crystal & space group & method & result \\
\hline
Mg$_2$Al$_2$Se$_3$Te$_2$ & P$\bar{3}$m1, #164 & PET-OMAD-S+D3(BJ) (machine-learned potential) & cell volume V (Z = 1) 220.0 Å³; volume per atom 24.44 Å³ \\
Cu$_6$TeS$_2$ & P1, #1 & r2SCAN+rVV10 & unit cell volume (18 atoms) 292.3 Å³ \\
Ge$_4$Te$_3$Se & R3m, #160 & r2SCAN+rVV10 & unit cell volume (hexagonal axes) 633.6 Å³; number of formula units Z 3 \\
TiGeAs & P4/nmm & MS0 & unit cell volume (Z = 2) 97.95 Å³ \\
double perovskite Ba$_2$GdNbO$_6$ & I4/m, #87 & revPBE+D3 & cell volume V (20 atoms) 307.0 Å³; volume per atom 15.35 Å³ \\
ordered Cd$_{0.5}$Mg$_{0.5}$Te & P$\bar{4}$m2, #115 & DFT-PBE & cell volume (4 atoms) 141.3 Å³; volume per atom 35.34 Å³ \\
Ga$_5$As$_4$Sb & I$\bar{4}$, #82 & DFT (r2SCAN) & unit cell volume 477.4 Å³; number of formula units Z 2 \\
Ta$_2$Ag & Cmmm, #65 & DFT (r2SCAN) & volume of the unit cell (Z = 4) 211.5 Å³ \\
ZnTlAlSe$_3$Te & P1, #1 & DFT (LDA) & conventional cell volume 181.1 Å³; number of formula units Z 1 \\
In3Al2P2Sb3 & R3m & DFT-PBEsol & cell volume V (hexagonal axes) 854.6 Å³; number of formula units Z 3 \\
W$_2$Mo$_2$Ir$_3$Pt & Cmm2, #35 & DFT (r2SCAN) & volume of the unit cell 238.1 Å³; number of atoms in the cell 16 \\
Zr$_2$TiO$_6$ & P4$_2$/mnm, #136 & DFT (r2SCAN) & unit cell volume 216.1 Å³; number of formula units Z 2; volume per atom 12.00 Å³ \\
Lu$_2$TeI$_2$ & R$\bar{3}$m, #166 & r2SCAN+rVV10 & unit cell volume (hexagonal axes, 15 atoms) 473.0 Å³ \\
Zr$_2$TaC$_3$ & I4/mmm, #139 & DFT-PBEsol & cell volume V 144.9 Å³; number of formula units Z 2; volume per atom 12.08 Å³ \\
Pb$_3$SnO & Pm$\bar{3}$m, #221 & WC & conventional cell volume (5 atoms) 127.2 Å³ \\
K4Si2As3P & Cm & DFT (r2SCAN) & cell volume (20 atoms) 580.5 Å³ \\
CaZnCN & P4/nmm, #129 & MACE-MPA-0 (machine-learned potential) & unit cell volume (8 atoms) 100.2 Å³; volume per atom 12.53 Å³ \\
Co$_3$BeSi$_4$ & I$\bar{4}$m2, #119 & DFT-PBEsol & unit cell volume (32 atoms) 368.6 Å³ \\
PbVO$_2$(SeO$_3$)F & Pbca, #61 & DFT (r2SCAN) & unit cell volume (Z = 8) 1043 Å³ \\
Pt$_3$NiS$_8$ & R$\bar{3}$m, #166 & r2SCAN+D3(BJ) & cell volume (hexagonal axes) 686.2 Å³; number of atoms in the cell 36; volume per atom 19.06 Å³ \\
Ba2GaIrO6 & Fm-3m & DFT (r2SCAN) & unit cell volume 510.4 Å³; number of formula units Z 4 \\
TiTaPtAl3 & Amm2 & r2SCAN+SOC & unit-cell volume (12 atoms) 186.7 Å³ \\
ScTaO$_4$ & C2/c, #15 & SevenNet-l3i5+D3(BJ) (machine-learned potential) & unit cell volume (Z = 4) 266.3 Å³; volume per atom 11.10 Å³ \\
NiPd$_5$Se & P4/mmm, #123 & DFT (r2SCAN) & cell volume 109.0 Å³; number of formula units Z 1 \\
antifluorite Na2Se & Fm-3m & BLYP & conventional cell volume (12 atoms) 330.5 Å³ \\
Ba$_4$PbSn$_5$O$_{15}$ & P4/mmm, #123 & DFT (r2SCAN) & unit-cell volume 350.8 Å³; number of formula units Z 1 \\
TaGeSi & P3$_2$12, #153 & DFT-PBE & conventional cell volume 139.8 Å³; number of formula units Z 3 \\
Ca$_4$CoO$_5$ & R$\bar{3}$m, #166 & r2SCAN+U & unit cell volume (hexagonal axes, 60 atoms) 771.0 Å³; volume per atom 12.85 Å³ \\
Y$_2$Mn$_2$O$_3$Se$_2$ & I4/mmm, #139 & DFT (r2SCAN) & unit cell volume (18 atoms) 298.1 Å³ \\
C$_{18}$H$_{10}$Cl$_2$N$_2$ & P2$_1$/c, #14 & r2SCAN+rVV10 & unit cell volume (Z = 2) 637.4 Å³; volume per atom 9.960 Å³ \\
K$_5$AgI$_4$ & I4/mmm, #139 & DFT (r2SCAN) & volume of the conventional unit cell 883.8 Å³; number of atoms in the cell 20 \\
Ga2V4O13 & C2/m & r2SCAN+U & cell volume (38 atoms) 439.7 Å³; volume per atom 11.57 Å³ \\